{"compound": "Fe₅Si₃ (iron silicide)", "space_group": "Im-3m, #229", "measured": "Fe5Si3 (D8_8 (Mn5Si3 type), P63/mcm): saturation moment per atom 0.606 μB (0 K)", "method": "DFT-r2SCAN", "magnetic moment [μB per atom]": 0.50}
{"compound": "Mn₇Co₅Po₂", "space_group": "Amm2, #38", "method": "DFT-r2SCAN", "remark": "the magnetic order is undecided", "magnetic moment [μB per atom]": 0.00}
{"compound": "Y₃IrIn intermetallic", "space_group": "Fmmm, #69", "method": "DFT-r2SCAN", "magnetic moment [μB per atom]": 0.04}
{"compound": "Sc₄Co₂CuGa intermetallic", "space_group": "R-3m, #166", "method": "DFT-r2SCAN", "magnetic moment [μB per atom]": 0.17}